Calculations on C7H3N4I [P21] with r2SCAN+rVV10 yield a CBM effective mass of 8.30 m_0.

Calculations on neodymium metaphosphate (NdP3O9) [C222_1] with r2SCAN yield a CBM effective mass of 0.60 m_0.